{"compound": "CaGeSeO6", "space_group": "P312", "system": "for T = 600 K", "method": "r²SCAN", "κ_L,a [W m-1 K-1]": 8.0, "lattice thermal conductivity along [010] [W m-1 K-1]": 8.0, "phonon thermal conductivity parallel to c [W m-1 K-1]": 3.4}
{"compound": "Rb2AgCuF6", "space_group": "Fm-3m", "method": "HSE", "calculated energy gap [eV]": 1.36}
{"compound": "trigonal Sc2C (01-11) grown on monoclinic Y2SiO5 (10-1)", "method": "r2SCAN+rVV10", "minimum atom–atom distance between film and substrate [Å]": 2.07, "interface dipole barrier [eV]": 0.23}
{"compound": "LiBaNpN3", "space_group": "Cmcm", "method": "r²SCAN", "average QTAIM charge of Li [e]": 0.84, "average QTAIM charge of Ba [e]": 1.44, "average QTAIM charge of Np [e]": 2.24, "average QTAIM charge of N [e]": -1.51}
{"compound": "Cu2BeSiTe4", "space_group": "I-42m", "system": "lithium substituting for beryllium, in the growth limit that most favours this defect", "method": "r2SCAN+rVV10 with HSE06 band edges", "energy of defect formation with the Fermi level at the gap centre [eV]": -0.08}
{"compound": "C9H7ClN2O2", "space_group": "P-1", "method": "r2SCAN+rVV10", "electric field gradient V_zz at Cl [×10²¹ V/m²]": 35.3, "(V_xx − V_yy)/V_zz at the Cl site": 0.10, "absolute value of the nuclear quadrupole coupling constant of chlorine [MHz]": 69.8, "highest NQR transition frequency for Cl [MHz]": 34.9}
{"compound": "LaRhC2", "space_group": "P4_1", "method": "HSE", "formation energy per atom [eV/atom]": -0.47}
{"compound": "Na2SnNb3O9", "space_group": "P3c1", "method": "r2SCAN, from the Fermi surface", "average unscreened plasma frequency [eV]": 2.93}